crystal & symmetry & method & remark & result \\
\hline
Ca$_{3}$In$_{2}$O$_{6}$ & Pmc2$_{1}$ & r2SCAN & - & E$_{hull}$ 30 meV atom⁻¹; cohesive energy of the solid 5.14 eV per atom; volumetric mass density 5.08 g cm⁻³ \\
VSe$_{2}$F$_{5}$ & P$\bar{1}$ & r2SCAN+U+rVV10 & - & B 23.3 GPa \\
C$_{7}$H$_{5}$F$_{2}$NO & P2$_{1}$/c & r2SCAN+rVV10 & - & minimum hydrogen–nitrogen bond distance d$_{min}$ 1.01 angstrom; minimum carbon–hydrogen bond distance d$_{min}$ 1.08 angstrom; minimum carbon–oxygen bond distance d$_{min}$ 1.24 angstrom; minimum carbon–fluorine bond distance d$_{min}$ 1.35 angstrom; nearest-neighbour spacing d(C–C) 1.38 angstrom \\
PrBr3 & P63/m & r2SCAN+rVV10 & 4f levels left out & hydrostatic pressure coefficient of the energy gap 28.3 meV/GPa; theoretical bandgap volume deformation potential α$_{V}$ -0.95 eV; theoretical hydrostatic deformation potential of the lowest direct gap (dE/d ln V) -0.95 eV; B 33.7 GPa \\